DFT results

| compound | space group | theory | result |
|---|---|---|---|
| monoclinic LaPSe4 | P2_1/m, monoclinic | r²SCAN+rVV10 | d_interlayer (bulk) 7.34 Å; d_min (interlayer, atom to atom) 3.71 Å |
| monoclinic CaBiO2Cl | P2_1/m, monoclinic | DFT (r2SCAN) | m_h* at 7° from [101] 1.7 mₑ; b-axis hole effective mass 2.0 mₑ; m_h* at 19° from [10−1] 2.8 mₑ |